Calculated properties

r2SCAN meta-GGA run on In2TeO6 (No. 58) finished: electric field gradient (EFG) V_zz at indium nuclei = -2.83 ×10²¹ V/m², EFG asymmetry (In) = 0.52, magnitude of e²qQ/h at the In site = 52.8 MHz, In NQR frequency ν_NQR (highest line) = 8.61 MHz, electric field gradient (EFG) V_zz at tellurium nuclei = -9.20 ×10²¹ V/m², EFG asymmetry (Te) = 0.27
r2SCAN+U run on WInO2 (No. 12) finished: electric field gradient (EFG) V_zz at indium nuclei = -6.81 ×10²¹ V/m², EFG asymmetry (In) = 0.42, magnitude of e²qQ/h at the In site = 127 MHz, In NQR frequency ν_NQR (highest line) = 20.9 MHz, electric field gradient (EFG) V_zz at tungsten nuclei = 10.3 ×10²¹ V/m², EFG asymmetry (W) = 0.65
r2SCAN meta-GGA run on BaLaB2O6 (No. 148) finished: electric field gradient (EFG) V_zz at oxygen nuclei = 2.42 ×10²¹ V/m², EFG asymmetry (O) = 0.80, magnitude of e²qQ/h at the O site = 1.50 MHz, O NQR frequency ν_NQR (highest line) = 0.411 MHz
r2SCAN+rVV10 run on La4SiTe2S (No. 10) finished: electric field gradient (EFG) V_zz at silicon nuclei = 0.34 ×10²¹ V/m², EFG asymmetry (Si) = 0.58, electric field gradient (EFG) V_zz at sulfur nuclei = -0.84 ×10²¹ V/m², EFG asymmetry (S) = 0.17, magnitude of e²qQ/h at the S site = 1.40 MHz, S NQR frequency ν_NQR (highest line) = 0.704 MHz
r2SCAN+U run on VZnCaF6 (No. 163) finished: electric field gradient (EFG) V_zz at fluorine nuclei = -5.68 ×10²¹ V/m², EFG asymmetry (F) = 0.30
r2SCAN meta-GGA run on Ca4Sb6O19 (No. 197) finished: electric field gradient (EFG) V_zz at calcium nuclei = -2.38 ×10²¹ V/m², EFG asymmetry (Ca) = 0.00, magnitude of e²qQ/h at the Ca site = 2.35 MHz, Ca NQR frequency ν_NQR (highest line) = 0.503 MHz, electric field gradient (EFG) V_zz at antimony nuclei = -2.56 ×10²¹ V/m², EFG asymmetry (Sb) = 0.23
r2SCAN meta-GGA run on WK2O3S (No. 12) finished: electric field gradient (EFG) V_zz at tungsten nuclei = 9.32 ×10²¹ V/m², EFG asymmetry (W) = 0.06, electric field gradient (EFG) V_zz at sulfur nuclei = 4.67 ×10²¹ V/m², EFG asymmetry (S) = 0.17, magnitude of e²qQ/h at the S site = 7.83 MHz, S NQR frequency ν_NQR (highest line) = 3.93 MHz
r2SCAN+rVV10 run on HgTl3Na3Cl8 (No. 166) finished: electric field gradient (EFG) V_zz at sodium nuclei = 0.21 ×10²¹ V/m², EFG asymmetry (Na) = 0.07, magnitude of e²qQ/h at the Na site = 0.519 MHz, Na NQR frequency ν_NQR (highest line) = 0.260 MHz, electric field gradient (EFG) V_zz at thallium nuclei = -7.64 ×10²¹ V/m²
r2SCAN+U run on V3TiO9 (No. 9) finished: electric field gradient (EFG) V_zz at titanium nuclei = -0.96 ×10²¹ V/m², EFG asymmetry (Ti) = 0.47, magnitude of e²qQ/h at the Ti site = 5.73 MHz, Ti NQR frequency ν_NQR (highest line) = 1.20 MHz
r2SCAN+rVV10 run on Ti2Se2S (R-3m) finished: electric field gradient (EFG) V_zz at sulfur nuclei = -1.14 ×10²¹ V/m², EFG asymmetry (S) = 0.00, magnitude of e²qQ/h at the S site = 1.91 MHz, S NQR frequency ν_NQR (highest line) = 0.953 MHz
r2SCAN meta-GGA run on Ni2Mg3Ca (No. 191) finished: electric field gradient (EFG) V_zz at nickel nuclei = -1.85 ×10²¹ V/m², EFG asymmetry (Ni) = 0.31, magnitude of e²qQ/h at the Ni site = 7.25 MHz, Ni NQR frequency ν_NQR (highest line) = 3.68 MHz
r2SCAN meta-GGA run on Ca3Mg2Ni7 (R-3m) finished: electric field gradient (EFG) V_zz at magnesium nuclei = -2.23 ×10²¹ V/m², EFG asymmetry (Mg) = 0.00, magnitude of e²qQ/h at the Mg site = 10.7 MHz, Mg NQR frequency ν_NQR (highest line) = 3.22 MHz
r2SCAN meta-GGA run on chalcopyrite AlGaAs2 finished: electric field gradient (EFG) V_zz at gallium nuclei = 0.016 ×10²¹ V/m², EFG asymmetry (Ga) = 0.00, magnitude of e²qQ/h at the Ga site = 0.065 MHz, Ga NQR frequency ν_NQR (highest line) = 0.033 MHz, electric field gradient (EFG) V_zz at aluminum nuclei = 0.00 ×10²¹ V/m², electric field gradient (EFG) V_zz at arsenic nuclei = -4.78 ×10²¹ V/m²
r2SCAN meta-GGA run on Sn4AgIr3Ca2 (No. 115) finished: electric field gradient (EFG) V_zz at calcium nuclei = 1.51 ×10²¹ V/m², EFG asymmetry (Ca) = 0.34, magnitude of e²qQ/h at the Ca site = 1.49 MHz, Ca NQR frequency ν_NQR (highest line) = 0.316 MHz, electric field gradient (EFG) V_zz at silver nuclei = 7.66 ×10²¹ V/m², EFG asymmetry (Ag) = 0.00
r2SCAN meta-GGA run on Ba2Pt8Ge (Amm2) finished: electric field gradient (EFG) V_zz at barium nuclei = 5.38 ×10²¹ V/m², EFG asymmetry (Ba) = 0.39, magnitude of e²qQ/h at the Ba site = 30.7 MHz, Ba NQR frequency ν_NQR (highest line) = 15.7 MHz, electric field gradient (EFG) V_zz at germanium nuclei = -7.02 ×10²¹ V/m², EFG asymmetry (Ge) = 0.52
r2SCAN meta-GGA run on Sr2Cu3As4 (P-4m2) finished: electric field gradient (EFG) V_zz at strontium nuclei = 1.10 ×10²¹ V/m², EFG asymmetry (Sr) = 0.46, magnitude of e²qQ/h at the Sr site = 8.12 MHz, Sr NQR frequency ν_NQR (highest line) = 1.33 MHz